DFT results

Calculations on K2Na2Lu3FeO8 [C2/m] with r2SCAN+U yield an average volume per atom of 13.6 Å³/atom. With PET-MAD-S 1.6 (machine-learned potential), we obtain for ScInGaN3 [P3m1] an average volume per atom of 11.0 Å³/atom. With DFT-r2SCAN, we obtain for CaSmCuCoO6 [Cm] a mass per unit volume of 6.42 g/cc and a ΔE vs. competing phases of 124 meV/atom. With PET-OMAD-S+D3(BJ) (machine-learned potential), we obtain for a two-dimensional structure of Sb8Se5STe6 [P1] (thickness 1 layer) a cleavage energy of 0.74 J m-2. With DFT-HSE06, we obtain for stibiocolumbite (NbSbO4) a calculated direct band gap of 3.82 eV. Experiment gives it a band gap of 3.12 eV (powder). Calculations on HfZrTi4 [P6/mmm] with DFT-r2SCAN (remark: the magnetic order is undecided) yield a magnetic moment per atom of 0.12 μ_B/atom. With r2SCAN+rVV10, we obtain for CsC8P [Pnma] a shear modulus μ of 23 GPa and a Young's modulus of 60 GPa. With DFT-PBE, we obtain for AuIrF7 [Imma] a mass per unit volume of 4.41 g/cc, a ΔE vs. competing phases of 40 meV/atom and a cohesive energy per atom of 3.34 eV atom⁻¹. With DFT (LDA), we obtain for a two-dimensional structure of 2H-MoTe2 (N = 2 layers) a cleavage energy of 0.24 J m-2. Calculations on K2HgFe2O5 [P2/c] with r2SCAN+U yield a mass per unit volume of 4.52 g/cc and a ΔE vs. competing phases of 61 meV/atom. With DFT-PBE, we obtain for AlOBr [Pmmn] a calculated E_gap of 3.93 eV. Calculations on BiCuS2 [Cmc21] with DFT-HSE06 yield a calculated E_gap of 1.33 eV. Experiment gives BiCuS2 (Pnma) a band gap of 1.65 eV (approximate value). Calculations on Mg3Ge [Fm-3m] with DFT-r2SCAN yield an E_form of 0.04 eV atom⁻¹. With HSE03, we obtain for ordered Sc0.5Al0.5N [P4/nmm] (+0.8% (001) biaxial strain) a calculated E_g^dir of 1.065 eV. With PET-OMAD-S+D3(BJ) (machine-learned potential), we obtain for ZnAl2O4 spinel [Fd-3m] (-1.6% (001) biaxial strain) an elastic strain energy of 4.158 meV/atom and a mean in-plane stress σ_∥ (positive = tensile) of -4.485 GPa. Calculations on LaScInN3 [I4mm] with PET-MAD-S 1.6 (machine-learned potential) yield a lowest zone-center optical phonon frequency (negative if imaginary) of 94.89 cm⁻¹.